Simulation summary

- Pd₈SnV₂ (space group C2/m, No. 12): r²SCAN PDOS(EF) of vanadium 3d orbitals per eV per atom of V 1.75, PDOS(EF) of palladium 4d orbitals per eV per atom of Pd 0.40, PDOS(EF) of tin 5s orbitals per eV per atom of Sn 0.11, PDOS(EF) of tin 5p orbitals per eV per atom of Sn 0.33